With PBEsol, we obtain for HfV2SiC4 in P3m1 a lowest optical phonon frequency at Γ (imaginary shown as negative) of 71.94 cm^-1.
With PBEsol, we obtain for PdNiCuGa in I-4m2 a lowest optical phonon frequency at Γ (imaginary shown as negative) of 143.5 cm^-1, a phonon resistivity ρph perpendicular to c at T = 300 K of 5.536 uOhm cm, a ρc (phonon-limited, 300 K) of 2.795 uOhm cm, an electron-phonon mass enhancement parameter λ of 0.148 and an electronic MFP λe (T = 300 K) of 25.24 nm.
With r2SCAN+rVV10, we obtain for MoN2F4 in P-1 (external pressure of 1 GPa) a lowest optical phonon frequency at Γ (imaginary shown as negative) of 35.11 cm^-1.
With PBEsol, we obtain for CoGdGe3 in I4mm a lowest optical phonon frequency at Γ (imaginary shown as negative) of 95.54 cm^-1.
Calculations on lead(II) metavanadate (PbV2O6) in C2/m with r2SCAN yield a lowest optical phonon frequency at Γ (imaginary shown as negative) of 48.88 cm^-1.
With r2SCAN, we obtain for CdNiSnSe4 in I-4 (on the lattice of CdZnSnSe4) (remark: doubtful: the run may have ended in a false, metastable or unconverged electronic or spin state) a lowest optical phonon frequency at Γ (imaginary shown as negative) of -635.3 cm^-1.
With PBEsol, we obtain for Ti2AuB2 in Cmmm a lowest optical phonon frequency at Γ (imaginary shown as negative) of 129.4 cm^-1, an electron-phonon mass enhancement parameter λ of 0.278 and an electronic MFP λe (T = 300 K) of 10.69 nm.
Calculations on Mo3Ti2Ta in P4/mmm with HSE06 yield a lowest optical phonon frequency at Γ (imaginary shown as negative) of -75.22 cm^-1.
With r2SCAN+D3(BJ), we obtain for HfSe2Cl2 in P-1 a lowest optical phonon frequency at Γ (imaginary shown as negative) of 67.09 cm^-1.
Calculations on WMoTa2C2 in P3m1 with MACE-MPA-0 (machine-learned potential) yield a lowest optical phonon frequency at Γ (imaginary shown as negative) of 54.66 cm^-1.
With PBEsol, we obtain for Zr4YO9 in P1 (external pressure of 5 GPa) a lowest optical phonon frequency at Γ (imaginary shown as negative) of 109.8 cm^-1.
Calculations on Rh2ZnAl in Fm-3m (+1% uniaxial strain along [001]) with LDA yield a lowest optical phonon frequency at Γ (imaginary shown as negative) of 199.5 cm^-1.
With PBEsol, we obtain for Ag4HfMg in Cmmm (external pressure of 3 GPa) a lowest optical phonon frequency at Γ (imaginary shown as negative) of 25.24 cm^-1.
With AM05, we obtain for GePtO4 in P2/m a lowest optical phonon frequency at Γ (imaginary shown as negative) of 174.2 cm^-1.
Calculations on C in Fd-3m (+2.4% uniaxial strain along [111], other dimensions held) with PBEsol yield a lowest optical phonon frequency at Γ (imaginary shown as negative) of 1233 cm^-1, a relative permittivity εr (electronic contribution, averaged over directions) of 5.848, a static refractive index n(0) averaged over directions of 2.418 and a signed birefringence (nε − nω) of 0.063. Experiment gives unstrained C (diamond, Fd-3m) an electronic permittivity of 5.66 (square of optical refractive index) and a refractive index of 2.42 (at 514.5 nm). Experiment gives unstrained C (graphite, P63/mmc) a size of the birefringence of 0.5 (single crystal).
Calculations on CuIr in P4/nmm with PET-OMAD-S (machine-learned potential) yield a lowest optical phonon frequency at Γ (imaginary shown as negative) of 118.7 cm^-1.
With r2SCAN, we obtain for ZnIrBa2O6 in Fm-3m (external pressure of 6 GPa) (remark: not the ground state) a lowest optical phonon frequency at Γ (imaginary shown as negative) of 129.5 cm^-1.
Calculations on WZrS4 in P2/m with r2SCAN+D3(BJ) yield a lowest optical phonon frequency at Γ (imaginary shown as negative) of 86.08 cm^-1.
Calculations on Hf5Sc in P-62m with r2SCAN yield a lowest optical phonon frequency at Γ (imaginary shown as negative) of 92.45 cm^-1.
Calculations on Rb2Ag2SeTe in P-6m2 (-1% biaxial strain in the (10-10) plane) with vdW-DF3-opt2 yield a lowest optical phonon frequency at Γ (imaginary shown as negative) of 41.60 cm^-1.
With HSE06, we obtain for NaHHfF6 in P1 a lowest optical phonon frequency at Γ (imaginary shown as negative) of 72.70 cm^-1.
With PET-OMAD-S (machine-learned potential), we obtain for L12 Rh3Ti (+3% uniaxial strain parallel to [001]) a lowest optical phonon frequency at Γ (imaginary shown as negative) of 152.9 cm^-1.
With SevenNet-0 (machine-learned potential), we obtain for SnPb3S4 in R-3m (+2.4% equibiaxial strain in (0001), other strain components zero) a lowest optical phonon frequency at Γ (imaginary shown as negative) of -81.71 cm^-1.
Calculations on BiPb6Ca3Sb2 in C2/m with r2SCAN yield a lowest optical phonon frequency at Γ (imaginary shown as negative) of 16.88 cm^-1.